Computed values

- orthorhombic Ba$_{3}$InAs$_{3}$ (Pnma): r2SCAN+rVV10 unit cell volume 931.8 Å³, number of formula units Z 4
- tetragonal Ba$_{2}$CoAuN (P4/mmm): MS0 unit cell volume 116.5 Å³, number of atoms in the cell 5
- tetragonal LaVO$_{4}$: PBEsol cell volume V (Z = 4) 359.1 Å³, volume per atom 14.96 Å³
- rhombohedral Zr$_{2}$InAs (R3m): AM05 unit-cell volume (hexagonal axes, 12 atoms) 264.5 Å³